r2SCAN shifted to the HSE06 gap predicts that trigonal KLiSnF$_{6}$ (space group P$\bar{3}$1c) has a direct absorption edge (α = 1 μm⁻¹) of 8.29 eV, a calculated offset of the absorption onset above the band gap of 0.23 eV, a direct absorption edge (α = 10 μm⁻¹) of 8.57 eV, an absorption coefficient at 589 nm from direct transitions of 0.00 per μm and a theoretical maximum power conversion efficiency of a 0.5 μm thick solar cell from direct absorption of 0.0 %.

r2SCAN+rVV10 shifted to the HSE06 gap gives triclinic C$_{20}$H$_{34}$N$_{4}$O$_{18}$U$_{2}$ (space group P$\bar{1}$) a direct absorption edge (α = 1 μm⁻¹) of 3.30 eV, a calculated offset of the absorption onset above the band gap of 0.25 eV, a direct absorption edge (α = 10 μm⁻¹) of 4.54 eV, an absorption coefficient at 589 nm from direct transitions of 0.00 per μm and a theoretical maximum power conversion efficiency of a 0.5 μm thick solar cell from direct absorption of 1.3 %.

r2SCAN shifted to the HSE06 gap with spin–orbit coupling predicts that rhombohedral PbGeF$_{6}$ (space group R$\bar{3}$) has a direct absorption edge (α = 1 μm⁻¹) of 6.51 eV, a calculated offset of the absorption onset above the band gap of 0.11 eV, a direct absorption edge (α = 10 μm⁻¹) of 6.59 eV, an absorption coefficient at 589 nm from direct transitions of 0.00 per μm and a theoretical maximum power conversion efficiency of a 0.5 μm thick solar cell from direct absorption of 0.0 %.

r2SCAN+rVV10 shifted to the HSE06 gap predicts that triclinic KInPuCl$_{5}$ (space group P$\bar{1}$) has a direct absorption edge (α = 1 μm⁻¹) of 3.56 eV, a calculated offset of the absorption onset above the band gap of 0.28 eV, a direct absorption edge (α = 10 μm⁻¹) of 5.97 eV, an absorption coefficient at 589 nm from direct transitions of 0.00 per μm and a theoretical maximum power conversion efficiency of a 0.5 μm thick solar cell from direct absorption of 0.9 %.

r2SCAN+rVV10 shifted to the HSE06 gap predicts that monoclinic KSrGeCl$_{5}$ (space group C2/c) has a direct absorption edge (α = 1 μm⁻¹) of 4.93 eV, a calculated offset of the absorption onset above the band gap of 0.03 eV, a direct absorption edge (α = 10 μm⁻¹) of 5.02 eV, an absorption coefficient at 589 nm from direct transitions of 0.00 per μm and a theoretical maximum power conversion efficiency of a 0.5 μm thick solar cell from direct absorption of 0.0 %.

r2SCAN+rVV10 shifted to the HSE06 gap gives monoclinic Tl$_{2}$SbCl$_{5}$ (space group C2) a direct absorption edge (α = 1 μm⁻¹) of 3.07 eV, a calculated offset of the absorption onset above the band gap of 0.05 eV, a direct absorption edge (α = 10 μm⁻¹) of 3.14 eV, an absorption coefficient at 589 nm from direct transitions of 0.00 per μm and a theoretical maximum power conversion efficiency of a 0.5 μm thick solar cell from direct absorption of 3.6 %.

r2SCAN shifted to the HSE06 gap predicts that monoclinic Lu$_{2}$Te$_{4}$O$_{11}$ (space group C2/c) has a direct absorption edge (α = 1 μm⁻¹) of 4.70 eV, a calculated offset of the absorption onset above the band gap of 0.08 eV, a direct absorption edge (α = 10 μm⁻¹) of 4.82 eV, an absorption coefficient at 589 nm from direct transitions of 0.00 per μm and a theoretical maximum power conversion efficiency of a 0.5 μm thick solar cell from direct absorption of 0.0 %.

r2SCAN+rVV10 shifted to the HSE06 gap predicts that orthorhombic NH$_{4}$(H$_{2}$O$_{2}$)F (space group Pnma) has a direct absorption edge (α = 1 μm⁻¹) of 6.40 eV, a calculated offset of the absorption onset above the band gap of 0.05 eV, an absorption coefficient at 589 nm from direct transitions of 0.00 per μm and a theoretical maximum power conversion efficiency of a 0.5 μm thick solar cell from direct absorption of 0.0 %.

r2SCAN+rVV10 shifted to the HSE06 gap predicts that monoclinic Rb$_{3}$Pr$_{2}$YSe$_{6}$ (space group C2/m) (remark: 4f levels left out) has a direct absorption edge (α = 1 μm⁻¹) of 3.27 eV, a calculated offset of the absorption onset above the band gap of 0.58 eV, a direct absorption edge (α = 10 μm⁻¹) of 3.39 eV, an absorption coefficient at 589 nm from direct transitions of 0.00 per μm and a theoretical maximum power conversion efficiency of a 0.5 μm thick solar cell from direct absorption of 2.1 %.

r2SCAN shifted to the HSE06 gap gives monoclinic LiGa(SeO$_{4}$)$_{2}$ (space group C2/m) a direct absorption edge (α = 1 μm⁻¹) of 5.26 eV, a calculated offset of the absorption onset above the band gap of 0.62 eV, a direct absorption edge (α = 10 μm⁻¹) of 5.99 eV, an absorption coefficient at 589 nm from direct transitions of 0.00 per μm and a theoretical maximum power conversion efficiency of a 0.5 μm thick solar cell from direct absorption of 0.0 %.

r2SCAN shifted to the HSE06 gap gives alpha′H-dicalcium silicate (space group Pnma) a direct absorption edge (α = 1 μm⁻¹) of 6.71 eV, a calculated offset of the absorption onset above the band gap of 0.52 eV, a direct absorption edge (α = 10 μm⁻¹) of 7.40 eV, an absorption coefficient at 589 nm from direct transitions of 0.00 per μm and a theoretical maximum power conversion efficiency of a 0.5 μm thick solar cell from direct absorption of 0.0 %.

r2SCAN shifted to the HSE06 gap with spin–orbit coupling predicts that trigonal TlPbScCl$_{6}$ (space group P$\bar{3}$1c) has a direct absorption edge (α = 1 μm⁻¹) of 4.38 eV, a calculated offset of the absorption onset above the band gap of 0.05 eV, a direct absorption edge (α = 10 μm⁻¹) of 4.58 eV, an absorption coefficient at 589 nm from direct transitions of 0.00 per μm and a theoretical maximum power conversion efficiency of a 0.5 μm thick solar cell from direct absorption of 0.0 %.

r2SCAN shifted to the HSE06 gap gives orthorhombic SrLaInO$_{4}$ (space group Pca2$_{1}$) a direct absorption edge (α = 1 μm⁻¹) of 4.83 eV, a calculated offset of the absorption onset above the band gap of 0.52 eV, a direct absorption edge (α = 10 μm⁻¹) of 5.41 eV, an absorption coefficient at 589 nm from direct transitions of 0.00 per μm and a theoretical maximum power conversion efficiency of a 0.5 μm thick solar cell from direct absorption of 0.0 %.

r2SCAN+rVV10 shifted to the HSE06 gap predicts that triclinic dibenzotetrathiafulvalene (space group P$\bar{1}$) has a direct absorption edge (α = 1 μm⁻¹) of 2.81 eV, a calculated offset of the absorption onset above the band gap of 0.04 eV, a direct absorption edge (α = 10 μm⁻¹) of 3.35 eV, an absorption coefficient at 589 nm from direct transitions of 0.00 per μm and a theoretical maximum power conversion efficiency of a 0.5 μm thick solar cell from direct absorption of 6.8 %.

r2SCAN+rVV10 shifted to the HSE06 gap predicts that trigonal KSrRhCl$_{6}$ (space group P$\bar{3}$1c) has a direct absorption edge (α = 1 μm⁻¹) of 3.71 eV, a calculated offset of the absorption onset above the band gap of 0.04 eV, a direct absorption edge (α = 10 μm⁻¹) of 3.87 eV, an absorption coefficient at 589 nm from direct transitions of 0.00 per μm and a theoretical maximum power conversion efficiency of a 0.5 μm thick solar cell from direct absorption of 0.5 %.

r2SCAN+U shifted to the HSE06 gap predicts that RbMn(CO3)2 (space group P-1) has a direct absorption edge (α = 1 μm⁻¹) of 3.09 eV, a calculated offset of the absorption onset above the band gap of 0.11 eV, a direct absorption edge (α = 10 μm⁻¹) of 3.55 eV, an absorption coefficient at 589 nm from direct transitions of 0.00 per μm and a theoretical maximum power conversion efficiency of a 0.5 μm thick solar cell from direct absorption of 2.6 %.

r2SCAN+U shifted to the HSE06 gap gives triclinic Li$_{4}$MnTiW$_{2}$O$_{12}$ (space group P1) a direct absorption edge (α = 1 μm⁻¹) of 3.11 eV, a calculated offset of the absorption onset above the band gap of 0.14 eV, a direct absorption edge (α = 10 μm⁻¹) of 3.54 eV, an absorption coefficient at 589 nm from direct transitions of 0.00 per μm and a theoretical maximum power conversion efficiency of a 0.5 μm thick solar cell from direct absorption of 3.3 %.

r2SCAN+rVV10 shifted to the HSE06 gap gives triclinic C$_{13}$H$_{8}$ClNO$_{3}$ (space group P$\bar{1}$) a direct absorption edge (α = 1 μm⁻¹) of 2.87 eV, a calculated offset of the absorption onset above the band gap of 0.00 eV, a direct absorption edge (α = 10 μm⁻¹) of 2.99 eV, an absorption coefficient at 589 nm from direct transitions of 0.00 per μm and a theoretical maximum power conversion efficiency of a 0.5 μm thick solar cell from direct absorption of 5.8 %.

r2SCAN+rVV10 shifted to the HSE06 gap predicts that monoclinic CsYI$_{4}$ (space group C2/c) has a direct absorption edge (α = 1 μm⁻¹) of 4.11 eV, a calculated offset of the absorption onset above the band gap of 0.16 eV, a direct absorption edge (α = 10 μm⁻¹) of 4.28 eV, an absorption coefficient at 589 nm from direct transitions of 0.00 per μm and a theoretical maximum power conversion efficiency of a 0.5 μm thick solar cell from direct absorption of 0.0 %.

r2SCAN+U shifted to the HSE06 gap gives trigonal Sr$_{3}$Mn$_{2}$TiO$_{9}$ (space group P$\bar{3}$m1) a direct absorption edge (α = 1 μm⁻¹) of 3.17 eV, a calculated offset of the absorption onset above the band gap of 0.41 eV, a direct absorption edge (α = 10 μm⁻¹) of 3.30 eV, an absorption coefficient at 589 nm from direct transitions of 0.00 per μm and a theoretical maximum power conversion efficiency of a 0.5 μm thick solar cell from direct absorption of 2.9 %.

r2SCAN+rVV10 shifted to the HSE06 gap predicts that orthorhombic BaAl$_{2}$Se$_{4}$ (space group Cccm) has a direct absorption edge (α = 1 μm⁻¹) of 4.38 eV, a calculated offset of the absorption onset above the band gap of 0.35 eV, a direct absorption edge (α = 10 μm⁻¹) of 4.92 eV, an absorption coefficient at 589 nm from direct transitions of 0.00 per μm and a theoretical maximum power conversion efficiency of a 0.5 μm thick solar cell from direct absorption of 0.0 %.

r2SCAN+rVV10 shifted to the HSE06 gap predicts that triclinic PdS$_{2}$Cl$_{6}$ (space group P$\bar{1}$) has a direct absorption edge (α = 1 μm⁻¹) of 3.17 eV, a calculated offset of the absorption onset above the band gap of 0.34 eV, a direct absorption edge (α = 10 μm⁻¹) of 3.40 eV, an absorption coefficient at 589 nm from direct transitions of 0.00 per μm and a theoretical maximum power conversion efficiency of a 0.5 μm thick solar cell from direct absorption of 4.1 %.

r2SCAN+rVV10 shifted to the HSE06 gap gives Rb4H2S (space group I41/amd) a direct absorption edge (α = 1 μm⁻¹) of 3.98 eV, a calculated offset of the absorption onset above the band gap of 0.01 eV, a direct absorption edge (α = 10 μm⁻¹) of 4.01 eV, an absorption coefficient at 589 nm from direct transitions of 0.00 per μm and a theoretical maximum power conversion efficiency of a 0.5 μm thick solar cell from direct absorption of 0.0 %.

r2SCAN+rVV10 shifted to the HSE06 gap gives monoclinic C$_{7}$H$_{11}$NO$_{7}$ (space group P2$_{1}$) a direct absorption edge (α = 1 μm⁻¹) of 4.86 eV, a calculated offset of the absorption onset above the band gap of 0.04 eV, a direct absorption edge (α = 10 μm⁻¹) of 5.06 eV, an absorption coefficient at 589 nm from direct transitions of 0.00 per μm and a theoretical maximum power conversion efficiency of a 0.5 μm thick solar cell from direct absorption of 0.0 %.

r2SCAN shifted to the HSE06 gap gives rhombohedral Cs$_{3}$Rb$_{3}$MgF$_{8}$ (space group R$\bar{3}$m) a direct absorption edge (α = 1 μm⁻¹) of 6.62 eV, a calculated offset of the absorption onset above the band gap of 0.31 eV, a direct absorption edge (α = 10 μm⁻¹) of 9.40 eV, an absorption coefficient at 589 nm from direct transitions of 0.00 per μm and a theoretical maximum power conversion efficiency of a 0.5 μm thick solar cell from direct absorption of 0.0 %.

r2SCAN shifted to the HSE06 gap gives triclinic Ba$_{3}$SrSb$_{2}$O$_{9}$ (space group P$\bar{1}$) a direct absorption edge (α = 1 μm⁻¹) of 5.61 eV, a calculated offset of the absorption onset above the band gap of 0.48 eV, a direct absorption edge (α = 10 μm⁻¹) of 6.14 eV, an absorption coefficient at 589 nm from direct transitions of 0.00 per μm and a theoretical maximum power conversion efficiency of a 0.5 μm thick solar cell from direct absorption of 0.0 %.

r2SCAN shifted to the HSE06 gap gives trigonal Cs$_{3}$NaHg$_{2}$H$_{8}$ (space group P$\bar{3}$m1) a direct absorption edge (α = 1 μm⁻¹) of 4.19 eV, a calculated offset of the absorption onset above the band gap of 0.23 eV, a direct absorption edge (α = 10 μm⁻¹) of 4.60 eV, an absorption coefficient at 589 nm from direct transitions of 0.00 per μm and a theoretical maximum power conversion efficiency of a 0.5 μm thick solar cell from direct absorption of 0.0 %.

r2SCAN shifted to the HSE06 gap predicts that monoclinic KNaTiO$_{3}$ (space group C2/c) has a direct absorption edge (α = 1 μm⁻¹) of 5.46 eV, a calculated offset of the absorption onset above the band gap of 0.03 eV, a direct absorption edge (α = 10 μm⁻¹) of 5.63 eV, an absorption coefficient at 589 nm from direct transitions of 0.00 per μm and a theoretical maximum power conversion efficiency of a 0.5 μm thick solar cell from direct absorption of 0.0 %.

r2SCAN+rVV10 shifted to the HSE06 gap gives monoclinic MgAu$_{2}$HF$_{11}$ (space group P2$_{1}$/c) a direct absorption edge (α = 1 μm⁻¹) of 4.14 eV, a calculated offset of the absorption onset above the band gap of 0.07 eV, a direct absorption edge (α = 10 μm⁻¹) of 4.52 eV, an absorption coefficient at 589 nm from direct transitions of 0.00 per μm and a theoretical maximum power conversion efficiency of a 0.5 μm thick solar cell from direct absorption of 0.0 %.

r2SCAN+rVV10 shifted to the HSE06 gap gives monoclinic C$_{14}$H$_{14}$S$_{2}$ (space group P2$_{1}$) a direct absorption edge (α = 1 μm⁻¹) of 4.59 eV, a calculated offset of the absorption onset above the band gap of 0.03 eV, a direct absorption edge (α = 10 μm⁻¹) of 4.60 eV, an absorption coefficient at 589 nm from direct transitions of 0.00 per μm and a theoretical maximum power conversion efficiency of a 0.5 μm thick solar cell from direct absorption of 0.0 %.

r2SCAN shifted to the HSE06 gap predicts that monoclinic RbSrNbO$_{4}$ (space group P2$_{1}$/m) has a direct absorption edge (α = 1 μm⁻¹) of 5.97 eV, a calculated offset of the absorption onset above the band gap of 0.35 eV, a direct absorption edge (α = 10 μm⁻¹) of 6.63 eV, an absorption coefficient at 589 nm from direct transitions of 0.00 per μm and a theoretical maximum power conversion efficiency of a 0.5 μm thick solar cell from direct absorption of 0.0 %.

r2SCAN shifted to the HSE06 gap with spin–orbit coupling gives trigonal KCaBiCl$_{6}$ (space group P$\bar{3}$1c) a direct absorption edge (α = 1 μm⁻¹) of 4.05 eV, a calculated offset of the absorption onset above the band gap of 0.01 eV, a direct absorption edge (α = 10 μm⁻¹) of 4.05 eV, an absorption coefficient at 589 nm from direct transitions of 0.00 per μm and a theoretical maximum power conversion efficiency of a 0.5 μm thick solar cell from direct absorption of 0.0 %.